Computed values

CsKReS$_{4}$ in P2$_{1}$/m, no. 11 by r2SCAN+rVV10 -> energy above hull 17 meV/atom, cohesive energy 4.10 eV/atom, states at Fermi level 0.43 per eV per atom, unenhanced Sommerfeld coefficient 7.07 mJ/(mol K²), density 3.92 g/cm³, formation energy with spin-orbit coupling -0.949 eV/atom